{"formula": "Ba2ZrTiO6", "sg": "Fm-3m, no. 225", "xc": "DFT-PBE", "volume of the unit cell (40 atoms) [Å³]": 560.5, "volume per atom [Å³]": 14.01}
{"formula": "TmTl7", "sg": "Fm-3m, no. 225", "xc": "DFT (r2SCAN)", "volume of the unit cell (32 atoms) [Å³]": 890.9}
{"formula": "half-Heusler TiNiSi", "xc": "DFT-PBE", "volume of the unit cell (Z = 4) [Å³]": 173.4, "volume per atom [Å³]": 14.45}
{"formula": "Al4Se3S3", "sg": "Cm, no. 8", "xc": "rVV10", "volume of the unit cell (20 atoms) [Å³]": 438.8}
{"formula": "HfZr3O8", "sg": "Immm, no. 71", "xc": "r2SCAN+D3(BJ)", "volume of the unit cell [Å³]": 305.0, "number of formula units Z": 2, "volume per atom [Å³]": 12.71}
{"formula": "PdCr2O6", "sg": "P2/m", "xc": "DFT (r2SCAN)", "volume of the unit cell [Å³]": 175.3, "number of atoms in the cell": 18}
{"formula": "Mg7Cd24ZnTe32", "sg": "Fmm2, no. 42", "xc": "HSEsol", "volume of the unit cell [Å³]": 8599, "number of atoms in the cell": 256, "volume per atom [Å³]": 33.59}
{"formula": "antiperovskite Ba3SnO", "sg": "Pm-3m", "xc": "DFT (r2SCAN)", "volume of the unit cell [Å³]": 163.6, "number of atoms in the cell": 5}
{"formula": "Co3Ni2Si10", "sg": "Immm, no. 71", "xc": "MACE-MPA-0 (machine-learned potential)", "volume of the unit cell (Z = 2) [Å³]": 393.5}
{"formula": "ZrGe2SiO8", "sg": "Cmmm, no. 65", "xc": "DFT-PBEsol", "volume of the unit cell (24 atoms) [Å³]": 236.1}
{"formula": "SrAl2SnO6", "sg": "P-3m1, no. 164", "xc": "DFT-PBE", "volume of the unit cell [Å³]": 124.5, "number of atoms in the cell": 10}
{"formula": "Mg14ZrCu", "sg": "P-6m2, no. 187", "xc": "DFT (r2SCAN)", "volume of the unit cell (Z = 1) [Å³]": 344.5, "volume per atom [Å³]": 21.53}
{"formula": "K2GaBiO4", "sg": "P2/m, no. 10", "xc": "HISS+SOC", "volume of the unit cell [Å³]": 116.8, "number of atoms in the cell": 8}
{"formula": "Al7BN8", "sg": "Cm, no. 8", "xc": "r2SCAN+rVV10", "volume of the unit cell [Å³]": 313.0, "number of formula units Z": 2}
{"formula": "ZrTiSi4", "sg": "C2/m, no. 12", "xc": "PET-OMAD-S (machine-learned potential)", "volume of the unit cell [Å³]": 180.9, "number of formula units Z": 2, "volume per atom [Å³]": 15.07}
{"formula": "TaRu2Pt", "sg": "P4/mmm, no. 123", "xc": "DFT (r2SCAN)", "volume of the unit cell [Å³]": 59.00, "number of atoms in the cell": 4, "volume per atom [Å³]": 14.75}